Pr6Fe13Sn in I4/mcm | DFT (r2SCAN) | energy above hull 25 meV/atom | states at Fermi level 0.74 per eV per atom | unenhanced Sommerfeld coefficient 34.8 mJ/(mol K²) | density 7.09 g/cm³ | net moment without 4f moments 0.00 μB per formula unit
hexagonal Zr3Fe4Ge2 in P-62m | DFT (r2SCAN) | energy above hull 65 meV/atom | cohesive energy 5.27 eV/atom | states at Fermi level 0.72 per eV per atom | unenhanced Sommerfeld coefficient 15.30 mJ/(mol K²) | density 7.36 g/cm³
rhombohedral NiAuTe2 in R-3m | r2SCAN+rVV10 | energy above hull 123 meV/atom | cohesive energy 3.49 eV/atom | states at Fermi level 0.25 per eV per atom | unenhanced Sommerfeld coefficient 2.36 mJ/(mol K²) | density 8.61 g/cm³ | formation energy with spin-orbit coupling -0.046 eV/atom
orthorhombic Y3Ni4In4 in Immm | DFT (r2SCAN) | energy above hull 98 meV/atom | cohesive energy 4.11 eV/atom | states at Fermi level 0.67 per eV per atom | unenhanced Sommerfeld coefficient 17.4 mJ/(mol K²) | density 7.38 g/cm³
hexagonal ScHf3 in P6_3/mmc | DFT (r2SCAN) | energy above hull 11 meV/atom | cohesive energy 5.77 eV/atom | states at Fermi level 0.62 per eV per atom | unenhanced Sommerfeld coefficient 5.88 mJ/(mol K²) | density 10.65 g/cm³ | formation energy with spin-orbit coupling 0.004 eV/atom
monoclinic MgPdGa6 in C2/m | DFT (r2SCAN) | energy above hull 100 meV/atom | cohesive energy 2.99 eV/atom | states at Fermi level 0.30 per eV per atom | unenhanced Sommerfeld coefficient 5.76 mJ/(mol K²) | density 6.40 g/cm³
orthorhombic Ca3PtCu in Pmmn | DFT (r2SCAN) | energy above hull 73 meV/atom | cohesive energy 3.64 eV/atom | states at Fermi level 0.49 per eV per atom | unenhanced Sommerfeld coefficient 5.80 mJ/(mol K²) | density 4.89 g/cm³ | formation energy with spin-orbit coupling -0.459 eV/atom
monoclinic PaCBr in C2/m | r2SCAN+rVV10 | energy above hull 0.0 meV/atom | cohesive energy 6.47 eV/atom | states at Fermi level 0.19 per eV per atom | unenhanced Sommerfeld coefficient 1.35 mJ/(mol K²) | density 8.27 g/cm³ | formation energy with spin-orbit coupling -1.129 eV/atom
rhombohedral Sc2SbTe in R3m | r2SCAN+rVV10 | energy above hull 92 meV/atom | cohesive energy 4.63 eV/atom | states at Fermi level 0.76 per eV per atom | unenhanced Sommerfeld coefficient 7.16 mJ/(mol K²) | density 5.53 g/cm³ | formation energy with spin-orbit coupling -1.190 eV/atom
monoclinic YNi3Ge2 in C2/m | DFT (r2SCAN) | energy above hull 0.0 meV/atom | cohesive energy 4.93 eV/atom | states at Fermi level 0.50 per eV per atom | unenhanced Sommerfeld coefficient 7.02 mJ/(mol K²) | density 7.69 g/cm³
ScPd2Al4 in Pnma | DFT (r2SCAN) | energy above hull 45 meV/atom | cohesive energy 4.54 eV/atom | states at Fermi level 0.40 per eV per atom | unenhanced Sommerfeld coefficient 6.51 mJ/(mol K²) | density 5.24 g/cm³
rhombohedral Hf2Co3Ru in R-3m | DFT (r2SCAN) | energy above hull 123 meV/atom | cohesive energy 5.86 eV/atom | states at Fermi level 0.84 per eV per atom | unenhanced Sommerfeld coefficient 11.82 mJ/(mol K²) | density 12.2 g/cm³ | formation energy with spin-orbit coupling -0.330 eV/atom
rhombohedral K2Mo9S11 in R-3c | DFT (r2SCAN) | energy above hull 16 meV/atom | cohesive energy 4.78 eV/atom | states at Fermi level 0.42 per eV per atom | unenhanced Sommerfeld coefficient 21.6 mJ/(mol K²) | density 4.74 g/cm³
tetragonal PuPd2Si2 in I4/mmm | DFT (r2SCAN) | energy above hull 0.0 meV/atom | cohesive energy 4.99 eV/atom | states at Fermi level 0.85 per eV per atom | unenhanced Sommerfeld coefficient 10.00 mJ/(mol K²) | density 9.87 g/cm³ | formation energy with spin-orbit coupling -0.831 eV/atom
hexagonal BaYPd4In2 in P-6m2 | DFT (r2SCAN) | energy above hull 23 meV/atom | cohesive energy 4.19 eV/atom | states at Fermi level 0.48 per eV per atom | unenhanced Sommerfeld coefficient 9.04 mJ/(mol K²) | density 8.00 g/cm³
La2Au4GaGe3 in P-4m2 | DFT (r2SCAN) | energy above hull 0.0 meV/atom | cohesive energy 4.29 eV/atom | states at Fermi level 0.37 per eV per atom | unenhanced Sommerfeld coefficient 8.8 mJ/(mol K²) | density 10.74 g/cm³ | formation energy with spin-orbit coupling -0.712 eV/atom